ZnTa15Si6N24 (P-62m) by DFT (r2SCAN) -> magnetic moment per atom 0.00 Bohr magnetons per atom
IrCo3Ni2(11-20) surface (P3m1), 5.1 Å thick film by DFT (r2SCAN) -> magnetic moment per atom 1.36 Bohr magnetons per atom
EuB2H6 (C2/m) by DFT (r2SCAN) -> magnetic moment per atom 0.78 Bohr magnetons per atom
Pb2(PO4)I (P21/c) by DFT (r2SCAN) -> magnetic moment per atom 0.00 Bohr magnetons per atom